Computed values

compound & space group & theory & remark & net magnetic moment [μB/formula unit] \\
\hline
VMnO$_{3}$F$_{2}$ & No. 11 & DFT (r2SCAN) & another spin order may be lower & 4.00 \\
tetragonal Mn$_{2}$Sb & No. 129 & r2SCAN+rVV10 & - & 0.92 \\
AgCo & No. 129 & DFT (r2SCAN) & another spin order may be lower & 1.89 \\
VScF$_{6}$ & No. 225 & hybrid DFT (HSE06) & other calculations of this phase find no net moment & 2.0 \\
cubic VN & - & DFT (r2SCAN) & - & 0.00 \\
NaSrNi2Ti8N12 & C2/m & DFT (r2SCAN) & the magnetic order is undecided & 1.4 \\
Sc$_{2}$CO & No. 166 & DFT (r2SCAN) & - & 0.00 \\
SnCs$_{2}$Te$_{4}$ & No. 12 & r2SCAN+rVV10 & - & 0.00 \\
NaAcF4 & P3 & r2SCAN0 & - & 0.00 \\
ScCa$_{2}$SbN$_{4}$ & No. 91 & r2SCAN+rVV10 & - & 0.00 \\
NdSBr & No. 14 & DFT (r2SCAN) & 4f moments left out & 0.00 \\
vanadomalayaite (VCaSiO$_{5}$) & - & hybrid DFT (HSE06) & - & 0.00 \\
SrHgO2 & R-3m & DFT (r2SCAN) & - & 0.00 \\
Al$_{5}$Mn$_{2}$Hf & No. 139 & SOGGA11 & - & 0.00 \\
PtFeB$_{2}$ & No. 38 & DFT (r2SCAN) & another spin order may be lower & 1.82 \\
Pu$_{2}$CaTl$_{3}$S$_{6}$ & No. 12 & r2SCAN+rVV10 & - & 0.00 \\